First-principles data

According to r2SCAN+U, Sr₄CoFeO₈ (strontium cobalt iron oxide) (Cmmm, #65) has a unit cell volume (Z = 2) of 368.2 Å³.
At the DFT (PBE) level, BaSrTa₂O₆ (barium strontium tantalum oxide) (P4/mmm, #123) shows a unit cell volume of 137.6 Å³ and a number of formula units Z of 1.
According to r2SCAN+U, Ni₇O₈ (nickel oxide) (Cmmm, #65) has a conventional cell volume (Z = 2) of 284.4 Å³ and a volume per atom of 9.480 Å³.
According to r2SCAN+U, CuGa₃V₄O₁₆ (copper gallium vanadium oxide) (P2/m, #10) has a unit cell volume (24 atoms) of 274.1 Å³.
At the r2SCAN meta-GGA level, CrFeCoAl intermetallic (P4/nmm, #129) shows a volume of the unit cell of 96.00 Å³ and a number of formula units Z of 2.
At the r2SCAN+rVV10 level, K₂PbI₄ (potassium lead iodide) (Cmmm, #65) shows a unit cell volume (14 atoms) of 656.9 Å³.
According to PET-MAD-S 1.6 (machine-learned potential), HfSnS₄ (hafnium tin sulfide) (Imma, #74) has a cell volume of 562.8 Å³ and a number of formula units Z of 4.
At the rev-vdW-DF2 level, As₂PTe₃ (P3̄m1, #164) shows a unit cell volume (Z = 2) of 308.4 Å³.